Q: What does r2SCAN+rVV10 give for Cd1 Mg1 Se2 (Cm, No. 8)?
A: The unit-cell volume is 435.4 Å³ and the number of formula units Z is 4.

Task: estimate the PBE result for HfPdSi2 (Pmma).
Answer: unit cell volume 130.6 Å³ and number of atoms in the cell 8

Q: What does r2SCAN give for Hf2CuGe2 (C2/m)?
A: The unit cell volume is 334.0 Å³, the number of formula units Z is 4 and the volume per atom is 16.70 Å³.

Task: estimate the MS-B86bl result for CaIrSn (P4/nmm).
Answer: volume of the unit cell 140.2 Å³, number of formula units Z 2 and volume per atom 23.37 Å³